First-principles data

With rSCAN, we obtain for Ca1 Cu2 Ge1 S4 (I-42m) (remark: doubtful) an electron band mass of 0.27 m_0.
With r2SCAN+U, we obtain for Ge1 Li1 O5 U1 (C2/c) an electron band mass of 4.70 m_0.
Calculations on silica (C2) with WC yield an electron band mass of 1.37 m_0. Measurements on SiO2 (amorphous) find an electron mass of 0.5 m_e (film, tunnelling effective mass, thermally grown thin oxide, Fowler-Nordheim tunnelling).
With optPBE-vdW, we obtain for Cu2 Hg1 S2 Se1 Si1 Te1 (P1) ((001) plane strained biaxially by -3%) an electron band mass of 0.10 m_0.
With r2SCAN-L, we obtain for Br1 H3 Pb1 (Cmc2_1) an electron band mass of 0.42 m_0.
With r2SCAN meta-GGA, we obtain for Na3Bi2SbS6 (C2/m) an electron band mass of 0.29 m_0.
With r2SCAN+U, we obtain for Mg2NiTa2O8 (C2/c) an electron band mass of 4.60 m_0.
Calculations on C15H18N2O4 (P-1) with r2SCAN+rVV10 yield an electron band mass of 5.90 m_0.
With r2SCAN+rVV10, we obtain for C15H11Cl2NOS (P-1) an electron band mass of 4.20 m_0.
Calculations on K3Ag2AuF6 (C2/m) with HSE06 hybrid DFT yield an electron band mass of 1.12 m_0.
Calculations on BiScO3 (P21/c) with r2SCAN meta-GGA yield an electron band mass of 0.64 m_0.
With r2SCAN+U, we obtain for Mg1 O4 V2 (P-1) an electron band mass of 3.50 m_0.